| Compound | Space group | System | Theory | me* [m₀] |
|---|---|---|---|---|
| C₄H₉NO₄Se | Pc, monoclinic | at 3 GPa | HISS | 1.70 |